According to r2SCAN meta-GGA, Ni1 O6 Rh2 Zr1 (space group R3, #146) has a unit-cell volume (hexagonal axes) of 328.8 Å³ and a number of formula units Z of 3.
At the DFT (PBE) level, As1 Cu3 Mn3 P2 (space group P6̄2m, #189) (remark: not the ground state) shows a conventional cell volume of 119.4 Å³, a number of atoms in the cell of 9 and a volume per atom of 13.26 Å³.
According to r2SCAN+U, Ni2FeSnO6 (space group R3) has a volume of the conventional unit cell (hexagonal axes) of 310.5 Å³, a number of atoms in the cell of 30 and a volume per atom of 10.35 Å³.
At the DFT (PBE) level, Co1 Re1 Zr1 (space group Amm2, #38) shows a unit-cell volume (Z = 8) of 377.3 Å³ and a volume per atom of 15.72 Å³.
According to Tersoff (force field), 4H-Ge (space group P6₃/mmc, #194) has a volume of the unit cell (8 atoms) of 181.0 Å³.
At the GFN1-xTB (tight binding) level, Al3 As6 Ga1 In2 (space group P3m1, #156) shows a volume of the unit cell (Z = 1) of 281.1 Å³.
According to DFT (PBE), B1 Ga1 P3 Sb1 (space group P3m1, #156) has a cell volume V of 122.0 Å³, a number of formula units Z of 1 and a volume per atom of 20.34 Å³.
At the MACE-MPA-0+D3(BJ) (machine-learned potential) level, As1 Ga2 In1 Sb2 (space group Cm, #8) shows a unit-cell volume (24 atoms) of 686.3 Å³ and a volume per atom of 28.60 Å³.
According to r2SCAN meta-GGA, Mo3SiO8 (space group P3m1) has a volume of the unit cell (Z = 1) of 117.8 Å³.
At the DFT (PBEsol) level, Hf2 N6 Nb1 V3 (space group P6̄m2, #187) shows a volume of the unit cell of 116.8 Å³ and a number of formula units Z of 1.
According to r2SCAN meta-GGA, Mg3NiRh2 (space group Cmmm) has a volume of the conventional unit cell (12 atoms) of 172.7 Å³.
At the r2SCAN meta-GGA level, Ag1 N4 Na3 O12 (space group R32, #155) shows a conventional cell volume (hexagonal axes, 60 atoms) of 759.6 Å³ and a volume per atom of 12.66 Å³.
At the DFT (PBE) level, Co14 Cr3 Pr2 (space group R3̄m, #166) shows a unit-cell volume (hexagonal axes, Z = 3) of 739.9 Å³.
At the r2SCAN+rVV10 level, Cu3 O2 Tl1 (space group R3̄m, #166) shows a unit cell volume (hexagonal axes, Z = 3) of 295.2 Å³.
According to r2SCAN meta-GGA, ScMg7 (space group Im-3m) has a unit cell volume of 363.2 Å³, a number of atoms in the cell of 16 and a volume per atom of 22.70 Å³.
According to DFT (PBEsol), SrCaPd2CuGe3 (space group P1) has a cell volume (Z = 2) of 314.2 Å³.
At the DFT (PBEsol) level, Fe1 Ir3 Nb2 (space group Cmmm, #65) shows a cell volume of 172.8 Å³, a number of atoms in the cell of 12 and a volume per atom of 14.40 Å³.
At the HSE06 hybrid DFT level, CaAc2GeO6 (space group R-3) shows a unit cell volume (hexagonal axes) of 407.1 Å³ and a number of atoms in the cell of 30.
At the vdW-DF3-opt2 level, famatinite InGa₃As₄ shows a unit cell volume of 393.3 Å³ and a number of formula units Z of 2.
According to r2SCAN meta-GGA, La1 Pb1 Se1 (space group P4/nmm, #129) has a unit-cell volume (Z = 2) of 178.8 Å³.
At the PET-MAD-S 1.6 (machine-learned potential) level, Ge1 Ru1 Si1 (space group P4/nmm, #129) shows a conventional cell volume (Z = 2) of 90.76 Å³.
At the r2SCAN meta-GGA level, As1 Fe8 S7 (space group P4mm, #99) shows a unit cell volume of 315.4 Å³, a number of formula units Z of 1 and a volume per atom of 19.71 Å³.
At the r2SCAN meta-GGA level, tetragonal zircon BiVO4 (space group I41/amd) shows a cell volume V (Z = 4) of 344.8 Å³.
According to DFT-LDA, rock-salt ZrN (space group Fm-3m) has a unit-cell volume (8 atoms) of 91.86 Å³.